Simulation summary

[r²SCAN] BaLaPt4 in F-43m, lattice fixed to that of CaLaPt4: nearest-neighbor distance averaged over all atoms = 2.892 Å, mean distance d_avg of the 16 nearest atoms from the Ba site = 3.245 Å
[GW (G0W0 from HSE06)] VRhAs in Pnma: spectral weight of the quasiparticle peak at the VBM = 0.72, Z_CBM = 0.73
[r²SCAN with HSE06 band edges] NaPr(SeO4)2 in P-1, interstitial sodium (Na_i), μ_i fixed by the host's decomposition phases (remark: further charges may be stable): formation energy at the VBM for charge state +1 = -2.25 eV
[r²SCAN] Ti8PdCu3 in P4/mmm: mean atomic volume = 15.4 Å^3/atom
[r²SCAN+rVV10 shifted to the HSE06 gap] CuGaP2Cl4 in Ccce: E_onset (direct absorption, α = 1/μm) = 4.22 eV, calculated energy difference ΔE (absorption onset minus band gap) = 0.03 eV, E_onset (direct absorption, α = 10/μm) = 4.32 eV, α_dir(589 nm) = 0.00 per μm, ideal solar cell efficiency η (thickness L = 0.5 μm, direct absorption) = 0.0 %
[r²SCAN+D3(BJ)] Cs6GaBAs4 in C2 (remark: doubtful: it includes the strain energy of another functional's geometry): formation energy referenced to the C2/c phases of Cs3BAs2 and Cs3GaAs2 = 6.758 meV/atom
[r²SCAN] Ti4IrBi2 in I4/mcm: net magnetic moment μ = 0.00 μ_B/atom
[r²SCAN+rVV10] tetragonal Hf2Ge (112) on top of cubic CoSi (111): work per unit area to separate the interface into two free surfaces = 4.06 J/m², minimum interfacial distance = 2.21 Å, work function difference (Hf2Ge minus CoSi) = -1.36 eV
[r²SCAN+rVV10] Ba2TiSe4 in P21/m: E_above_hull = 0.0 meV/atom, E_coh = 4.85 eV/atom, crystallographic density D_x = 4.89 g/cc
[r²SCAN] Lu4Cu4O4SSe3 in P4mm (remark: without LO-TO splitting): highest-frequency Γ mode without LO–TO splitting = 628 cm-1
[r²SCAN+rVV10] SiO2 (001) [P41212] on top of bcc Mo (100) (remark: this method missed its lab check): bulk static ε_zz of the film material (z along the film normal) = 3.85, surface-normal component of the film material's bulk electronic dielectric tensor = 2.24
[r²SCAN] Ba8In3 in Pm-3m: mean atomic volume = 54.9 Å^3/atom
[r²SCAN] Ca3Zn2P4 in C2/m, at T = 600 K: cutoff frequency for 50% of the phonon heat transport = 66 cm-1, cutoff frequency for 90% of the phonon heat transport = 168 cm-1
[r²SCAN+U] SrMg30TiO32 in P4/mmm: modulus of the titanium nuclear quadrupole coupling e²Qq/h = 34.8 MHz, highest-frequency Ti NQR line = 7.45 MHz
[r²SCAN] BiScS3 in R3c: largest thickness-shear coupling k² = 8.3 %, highest e_31,f under substrate clamping = 1.12 C m⁻², maximum energy harvesting figure of merit = 3.1 GPa
[r²SCAN] SrAuAl2 in Cmcm: modulus of rigidity = 37.6 GPa, tensile modulus = 92.4 GPa, Poisson's ratio ν = 0.23, crystallographic density D_x = 6.11 g/cc, bulk modulus = 53.2 GPa, universal anisotropy factor A_U = 0.62
[r²SCAN] Ca2AlGaTa2O10 in C2 (remark: without LO-TO splitting): highest-frequency Γ mode without LO–TO splitting = 928 cm-1
[HSE06] CdGeAsP in Cc, (110) facet, terminated by a half layer of As over Cd and P, from the bulk band edges: surface electron affinity = 3.84 eV
[r²SCAN] Ti4IrZn in P4/mmm: ρλ product along the least favorable axis = 35.7 ×10⁻¹⁶ Ω m²
[r²SCAN] CaMo6Se8 in R-3: crystallographic density D_x = 6.53 g/cc, signed distance to the hull of all other phases (positive above) = 6 meV/atom, E_coh = 4.57 eV/atom, density of states at the Fermi energy = 0.55 per eV per atom
[r²SCAN+rVV10] Tl5ICl8 in I-4: electric field gradient (EFG) V_zz at iodine nuclei = -177 ×10²¹ V/m², EFG asymmetry parameter η at the I site = 0.00, modulus of the iodine nuclear quadrupole coupling e²Qq/h = 2937 MHz, highest-frequency I NQR line = 881 MHz
[r²SCAN] WRu3 in Imm2: average W Bader charge = 0.74 e, average Ru Bader charge = -0.25 e
[HSE06] C9H12Cu2N8O3 in P-1: magnitude of the largest Cu magnetic moment within atomic spheres = 0.74 μB
[r²SCAN] NaIn2GaF6 in Fm-3m: E_form = -2.50 eV/atom
[PBEsol] Li2AgGa3O6 in C2/m: calculated E_g = 2.61 eV
[r²SCAN+U] Mn3(BO3)2 in Pnnm: largest local spin moment inside an integration sphere = 4.25 μB, mean spin splitting ⟨ΔE_s⟩ of the filled bands (topmost 1 eV) = 0.035 eV, mean spin splitting ⟨ΔE_s⟩ of the empty bands (lowest 1 eV) = 0.009 eV, stabilization energy of the best altermagnetic state over the best competing magnetic state = 0.3 meV per magnetic atom
[r²SCAN with HSE06 band edges] BiCoSe in P213, selenium-site antimony (Sb_Se), in the growth environment that most promotes this defect: formation energy at the VBM for charge state 0 = 1.15 eV, formation energy at the VBM for charge state -1 = 1.15 eV
[r²SCAN+rVV10] Fr2ThSe3 in C2/m: E_form = -1.76 eV/atom
[r²SCAN+rVV10] C11H18O4 in P-1: mean atomic volume = 8.0 Å^3/atom
[r²SCAN] Ce2PH4 in R-3m: electric field gradient (EFG) V_zz at phosphorus nuclei = 0.57 ×10²¹ V/m², EFG asymmetry parameter η at the P site = 0.98
[PBEsol] WP in P63/mmc, optimized from the NiAs prototype: product of resistivity and electron mean free path in the ab plane = 13.07 10⁻¹⁶ Ω m², (ρλ)_c = 7.031 10⁻¹⁶ Ω m², energy per atom referenced to the Pnma structure = 41.12 meV/atom
[r²SCAN] Fe6Co5Ir in Immm: net magnetic moment μ = 2.37 μ_B/atom